HSE06+D3(BJ) gives C5H12N2S in P21/c a lowest ω_opt(Γ) (< 0 if imaginary) of 34.31 cm^-1.

r2SCAN gives Al2ZnGeN4 in Pm a calculated band gap Eg of 2.0 eV.

HSE06 predicts that MnGdSbO6 in P312 has a largest magnitude of the magnetisation integrated over one Gd-centred atomic sphere of 6.89 μ_B and a largest magnitude of the magnetisation integrated over one Mn-centred atomic sphere of 2.65 μ_B.

r2SCAN+U gives MoPO4F in C2/m a V/N of 13 A^3/atom.

HSE06+SOC gives valence-band holes in WO5Se in Cc a thermopower S with 1e+18 carriers/cm³ at 300 K of 631 μV/K, a thermopower S with 1e+19 carriers/cm³ at 300 K of 433 μV/K, a thermopower S with 1e+20 carriers/cm³ at 300 K of 239 μV/K and a thermopower S with 1e+21 carriers/cm³ at 300 K of 72 μV/K.

r2SCAN+U+rVV10 shifted to the HSE06 gap predicts that MnNa6Br6Cl2 in Fm-3m has a static refractive index n(0) of 1.70, an ε∞ of 2.90, a refractive index at a wavelength of 589 nm of 1.73, a reciprocal dispersive power of 36, a direct optical absorption onset E_onset at 1 μm⁻¹ of 5.53 eV and a calculated absorption onset energy minus bandgap of 0.62 eV.

r2SCAN+DMFT at 600 K with a fixed double counting predicts that MnTiGe2 in Pbam has a minimum of the magnetic-ion character at the VBM and at the CBM (DMFT, 0 if gapless or if the gap is set by a wide band) of 0.00 %.

r2SCAN predicts that MnAs2O6 in P-31m has a maximum site-projected spin moment of 4.590 μ_B.

r2SCAN gives a (1 1 2) slab of RhTa in P4/mmm a surface energy γ of 2.6 J m⁻².

r2SCAN gives MgSnO3 in R3c a heat of formation of -2.3 eV/atom.

r2SCAN+D3(BJ)-ATM+SOC predicts that Mo2GeSi3 in P4/nmm has a mean density of states in a window of roughly ±0.4 eV centred on EF of 0.108 states/eV per atom.

r2SCAN+SOC gives CoHf2B2 in Cmmm a μ_orb of Co (spins ∥ b) of 0.074 μ_B and a Co orbital moment for magnetization along the a axis of 0.081 μ_B.

vdW-DF3-opt2 gives a (010) slab of ZnBeS2 (about 7 Å thick ({110} on the underlying cubic axes)) an ionization potential (IP) of 6.5 eV.

r2SCAN+rVV10 predicts that Rb2KSbS4 in I-42m has a Sb 5p electron count per atom (filled states) of 2.5, a S 3p electron count per atom (filled states) of 4.9 and a band center ε_3p − E_VBM of occupied S states of -1.08 eV.

BEEF-vdW, on RPBE's structures gives a (0 0 1) slab of Pb3CoMn2 in Cmmm a BEEF-vdW oxygen adsorption energy E_ads of -0.90 eV.

r2SCAN predicts that Co3ZrSc2 in P4/mmm has a V/N of 16 A^3/atom.

r2SCAN+rVV10 gives ZrSe2S in P21/m a single-crystal elastic constant C44 of 16.2 GPa, a single-crystal elastic constant C55 of 4.9 GPa, a single-crystal elastic constant C66 of 29.3 GPa, a single-crystal elastic constant C15 of -2.0 GPa, a single-crystal elastic constant C25 of 1.4 GPa and a single-crystal elastic constant C35 of 2.4 GPa.

DD-RSH-CAM predicts that a Hf self-interstitial (Hf(i)) in HfMg2O4 in C2/m has a trap level Et − Ev (4+/3+) of 5.10 eV, a trap depth Ec − Et (4+/3+) of 2.34 eV, a trap level Et − Ev (3+/2+) of 6.01 eV and a trap depth Ec − Et (3+/2+) of 1.43 eV.

r2SCAN gives α-PbO2 in Pbcn a solar-weighted absorptance of an optically thick sample of 78 %, a T_vis of a 10 nm film of 70 %, a width of the hyperbolic region of 0.00 eV and a ⟨ε2^inter⟩ (800–2500 nm) of 2.4.

HSE06 gives CsAlBP2O9H in P21/c a calculated band gap Eg of 7.2 eV.

HSE06+D3(BJ) predicts that Mo3WSe8 in P-6m2 has a lowest ω_opt(Γ) (< 0 if imaginary) of 23.62 cm^-1.

r2SCAN+rVV10 gives Ba2Sn2Bi in Cmmm a ⟨ε2^inter⟩ (800–2500 nm) of 17.

r2SCAN predicts that In2YLa in P4/mmm has a real relative permittivity (n² − k²) at 633 nm of -5.5 and an ε2 at 633 nm of 24.

HSE06 predicts that Zn2Ge2P2SbAs in P1 (+2.4% biaxial strain in the (001) plane, other dimensions held) has a lowest ω_opt(Γ) (< 0 if imaginary) of 77.84 cm^-1.

r2SCAN gives Nb2VMn5B2 in P4/mbm a magnitude of CQ(V) of 1.94 MHz, a position of the highest-frequency peak in the vanadium NQR spectrum of 0.416 MHz, a principal EFG component Vzz at the B site of -0.36 ×10²¹ V/m², a B-site field-gradient asymmetry parameter of 0.03, a magnitude of CQ(B) of 0.357 MHz and a position of the highest-frequency peak in the boron NQR spectrum of 0.178 MHz.

r2SCAN+rVV10 gives simple cubic Bi a Bi 6s electron count per atom (filled states) of 1.9, a band center ε_6s − E_VBM of occupied Bi states of -10.83 eV, a Bi 6p electron count per atom (filled states) of 3.1 and a band center ε_6p − E_VBM of occupied Bi states of -2.63 eV.

r2SCAN predicts that Cs2H6TeO6Cl2 in P21/c has a ratio of bulk modulus to shear modulus of 2.10, a P-wave velocity VP of 2.95 km s⁻¹, a shear wave velocity of 1.59 km s⁻¹, a Debye velocity of 1.78 km s⁻¹, a Debye characteristic temperature of 212 K and a minimum lattice contribution to the thermal conductivity of 0.55 W/m·K.

DD-r2SCANH predicts that MgCsRbBr2Cl2 in I4mm has a calculated band gap Eg of 7.5 eV.

r2SCAN+rVV10 and r2SCAN predicts that Cd4Te3S in Pmm2 (remark: signs depend on the cell's orientation) has a piezoelectric strain coefficient d15 of 6.9 pC/N, a piezoelectric strain coefficient d24 of -7.1 pC/N, a piezoelectric strain coefficient d31 of 3.4 pC/N, a piezoelectric strain coefficient d32 of -2.5 pC/N and a piezoelectric strain coefficient d33 of -1.0 pC/N.

r2SCAN+rVV10 predicts that AgPdSbTe3 in Pnma has a principal EFG component Vzz at the Ag site of 6.63 ×10²¹ V/m², an Ag-site field-gradient asymmetry parameter of 0.09, a principal EFG component Vzz at the Pd site of 3.02 ×10²¹ V/m², a Pd-site field-gradient asymmetry parameter of 0.57, a magnitude of CQ(Pd) of 48.2 MHz and a position of the highest-frequency peak in the palladium NQR spectrum of 13.7 MHz.

r2SCAN predicts that Sn4Ag3PtBa2 in P-4m2 has a calculated density of 8.02 g cm⁻³.

MACE-MPA-0+D3(BJ) (machine-learned potential) predicts that TaS2H in R3m has a heat of formation of -1.0 eV/atom.